Simulation summary

Q: What does TM give for UZnGa (space group No. 194)?
A: The volume is 17.7 Å³ per atom.

Q: What does r2SCAN give for Au10In3 (space group No. 176)?
A: The field gradient Vzz (In) is -1.18 ×10²¹ V/m², the field gradient's asymmetry (In) is 0.33, the quadrupole coupling size (In) is 21.9 MHz and the highest NQR line (In) is 3.63 MHz.

Task: estimate the r2SCAN+rVV10 result for BaGd2Te4 (space group No. 62) (temp. 600 K).
Answer: lattice thermal conductivity (a) 0.54 W/(m K), lattice thermal conductivity (b) 1.2 W/(m K) and lattice thermal conductivity (c) 0.68 W/(m K)

Task: estimate the r2SCAN+rVV10 result for DyAgTe2 (space group No. 113) (temp. 300 K).
Answer: lattice thermal conductivity 1.2 W/(m K), isotopically pure lattice thermal conductivity 1.2 W/(m K), lattice thermal conductivity in 100 nm grains 0.84 W/(m K), lattice thermal diffusivity 0.86 mm²/s, isochoric heat capacity 1.40 MJ/(m³ K) and heat capacity weighted anharmonic linewidth percent of frequency 5.1

Task: estimate the PBEsol result for AgSnGaF6 (space group P3) (+1.5% biaxial strain in the (0001) plane) (remark: without LO-TO splitting).
Answer: highest zone-center phonon frequency 494 cm⁻¹

Q: What does r2SCAN+rVV10 give for cubic mercury telluride (space group No. 216)?
A: The elastic constant (C11) is 52.8 GPa, the elastic constant (C12) is 38.4 GPa and the elastic constant (C44) is 19.9 GPa.
Experiment gives it a C11 of 53.6 GPa (zinc blende, 300 K), a C12 of 38.1 GPa (zincblende, 290 K) and a C44 of 20.5 GPa (zincblende, 300 K).

Task: estimate the r2SCAN result for LuInO3 (space group No. 62).
Answer: field gradient Vzz (Lu) -26.4 ×10²¹ V/m², field gradient's asymmetry (Lu) 0.90, quadrupole coupling size (Lu) 2226 MHz, highest NQR line (Lu) 436 MHz, field gradient Vzz (In) 8.00 ×10²¹ V/m² and field gradient's asymmetry (In) 0.51

Q: What does HISS give for LuFeZn4 (space group No. 216) (remark: doubtful: the run may have ended in a false, metastable or unconverged electronic or spin state)?
A: The net magnetic moment is 0.23 μB per atom.

Q: What does r2SCAN+rVV10 give for C10H20N2O2 (space group P-1)?
A: The electron mass (at 3° from a) is 8.7 m_e.

Task: estimate the r2SCAN+rVV10 with HSE06 band edges result for the Nb (100)/PbI2 monolayer junction (remark: the sheet didn't stay whole; this method failed a lab check: a barrier's change between two contacts, against spectra).
Answer: hole barrier 1.58 eV

Task: estimate the r2SCAN+rVV10 result for C3H4KN3OS3 (space group No. 2).
Answer: electrons per atom (filled shells, N 2p) 3.6, band centre from the valence band top (filled shells, N 2p) -5.92 eV, electrons per atom (filled shells, H 1s) 0.4, band centre from the valence band top (filled shells, H 1s) -8.01 eV, electrons per atom (filled shells, S 3p) 4.4 and band centre from the valence band top (filled shells, S 3p) -1.56 eV

Task: estimate the r2SCAN result for K3PdIn3O8 (space group No. 166).
Answer: electron mass (in the ab plane) 0.89 m_e and electron mass (along c) 2.6 m_e

Task: estimate the r2SCAN result for Ho4CoCd (space group F-43m).
Answer: electrons outside the atoms per formula unit 0.05

Q: What does r2SCAN give for La3Ni4Si4 (space group Immm)?
A: The states at the Fermi level per eV per atom of its element (La 5d) is 0.84, the states at the Fermi level per eV per atom of its element (La 4f) is 0.084, the states at the Fermi level per eV per atom of its element (Ni 3d) is 0.71 and the states at the Fermi level per eV per atom of its element (Si 3p) is 0.57.

Task: estimate the r2SCAN result for Sr2NiGa2 (space group No. 12).
Answer: permittivity at 633 nm (ε1) -6.1 and permittivity at 633 nm (ε2) 14

Task: estimate the r2SCAN result for Sr2Pt3InGa4 (space group No. 115).
Answer: absorption of a small sphere in water (400 to 700 nm) 25 μm²/μm³ and absorption of a small sphere in water (700 to 1350 nm) 5.4 μm²/μm³

Task: estimate the r2SCAN result for Ba3Ga2N4 (space group No. 52).
Answer: bulk modulus 80 GPa

Q: What does r2SCAN and HSE06 give for AuF4 (space group No. 43)?
A: The largest shear thickness coupling k2 is 0.4 %, the largest clamped film e31f is 0.09 C/m² and the largest harvesting figure is 0.19 GPa.

Task: estimate the r2SCAN with spin–orbit coupling result for C10H20ClNO3 (space group No. 9).
Answer: r2SCAN gap with the coupling 5.54 eV

Task: estimate the r2SCAN result for Nb4Ni2N (space group No. 227).
Answer: resistivity at 300 K 96.0 μΩ cm

Task: estimate the PBEsol result for YGaCO (space group No. 12).
Answer: hole mass (harmonic mean over directions) 0.290 m_e

Task: estimate the PBEsol result for Ga2Al2N3P (space group No. 156) (under biaxial strain of -0.8% in the (0001) plane).
Answer: lowest optical phonon at the zone centre (negative if imaginary) 69.58 cm⁻¹

Task: estimate the r2SCAN result for AgZn2WO6 (space group No. 12).
Answer: net magnetic moment 0.00 μB per atom

Task: estimate the r2SCAN result for Ta2Zn3Al (space group No. 194) (remark: metallic, and in good metals electrons carry most of the heat).
Answer: bulk over shear modulus 1.53, longitudinal sound speed 5.37 km/s, transverse sound speed 3.17 km/s, mean sound speed 3.51 km/s, Debye temperature 427 K and minimum lattice thermal conductivity 1.1 W/(m K)

Q: What does r2SCAN give for Fe2Ni3Pd3 (space group No. 47)?
A: The shear modulus is 82.3 GPa, the Young's modulus is 216 GPa, the Poisson ratio is 0.31, the density is 9.93 g/cm³, the hydrostatic bulk modulus is 194 GPa and the universal anisotropy index is 0.61.

Q: What does r2SCAN give for Nb4FeCo (space group No. 97)?
A: The field gradient Vzz (Nb) is -4.66 ×10²¹ V/m², the field gradient's asymmetry (Nb) is 0.87, the quadrupole coupling size (Nb) is 36.1 MHz, the highest NQR line (Nb) is 5.63 MHz, the field gradient Vzz (Fe) is 0.32 ×10²¹ V/m² and the field gradient's asymmetry (Fe) is 0.00.

Q: What does HSE06 give for Al substituting for Zn in MgZnRhO4 (space group Imma) (1 in 4)?
A: The substitution energy is -4.17 eV.

Task: estimate the r2SCAN result for Ti6AuGa5 (space group No. 71).
Answer: states at Fermi level with spin-orbit coupling 0.46 per eV per atom

Q: What does r2SCAN give for the (10-11) face of ScPd4Ga3 (space group No. 146)?
A: The surface energy is 1.27 J/m².

Task: estimate the HSE06 result for LiNi2 (space group No. 74).
Answer: volume 11.2 Å³ per atom

Q: What does PBEsol give for In2Al4P3Sb3 (space group No. 156) (under biaxial strain of -3% in the (11-20) plane)?
A: The lowest optical phonon at the zone centre (negative if imaginary) is 20.91 cm⁻¹.

Q: What does r2SCAN give for HfTaFeCo (space group F-43m)?
A: The sizes of spin moments (with spin-orbit coupling, Hf) is 0.18 μB, the sizes of spin moments (with spin-orbit coupling, Ta) is 0.21 μB, the sizes of spin moments (with spin-orbit coupling, Fe) is 1.46 μB, the sizes of spin moments (with spin-orbit coupling, Co) is 1.43 μB and the net spin moment (with spin-orbit coupling) is 1.98 μB per formula unit.